{"compound": "MnPd5Ge", "space_group": "P4/mmm", "method": "r2SCAN", "magnetic moment [μB/formula unit]": 0.00}
{"compound": "spinel MnTi₂O₄", "method": "MS2", "remark": "another spin order may be lower", "magnetic moment [μB/formula unit]": 3.00}
{"compound": "tetragonal lithium calcium orthosilicate (Li₂CaSiO₄)", "space_group": "I4̄2m, tetragonal", "method": "r2SCAN", "magnetic moment [μB/formula unit]": 0.00}
{"compound": "MnNiSeS3", "space_group": "Cm", "method": "HSE06", "remark": "another spin order may be lower", "magnetic moment [μB/formula unit]": 2.72}
{"compound": "tetragonal Cs₂InSe₂I", "space_group": "I4̄m2, tetragonal", "method": "r2SCAN+rVV10", "magnetic moment [μB/formula unit]": 0.00}
{"compound": "CuFeCr4Se8", "space_group": "F-43m", "method": "r2SCAN", "magnetic moment [μB/formula unit]": 7.0}
{"compound": "Rh5Ni", "space_group": "P-3m1", "method": "r2SCAN", "remark": "another spin order may be lower", "magnetic moment [μB/formula unit]": 1.30}
{"compound": "triclinic KH₂S₃", "space_group": "P1, triclinic", "method": "r2SCAN+rVV10", "magnetic moment [μB/formula unit]": 0.00}
{"compound": "orthorhombic RbSnMoF₆", "space_group": "Imma, orthorhombic", "method": "r2SCAN+U", "magnetic moment [μB/formula unit]": 0.00}
{"compound": "MnCoSn", "space_group": "Cmcm", "method": "r2SCAN", "magnetic moment [μB/formula unit]": 0.00}
{"compound": "rhombohedral Ti₃Al₂N₂", "space_group": "R3̄m, rhombohedral", "method": "r2SCAN+rVV10", "remark": "the magnetic order is undecided", "magnetic moment [μB/formula unit]": 0.6}
{"compound": "tetragonal Y₄ZnS₃", "space_group": "I4/mmm, tetragonal", "method": "r2SCAN", "magnetic moment [μB/formula unit]": 0.00}